Computed values

1. FeAlN2 (I-42d): r²SCAN total magnetic moment 0.00 μB per formula unit
2. OsYSi₃ (I4mm): GGA-PBEsol total magnetic moment 0.00 μB per formula unit
3. Ag12Re4O16Te3Se (R3): r²SCAN magnetic moment 0.00 μB per formula unit
4. CuHgSBr (P21/m): HSE06 total spin moment per formula unit 0.00 μB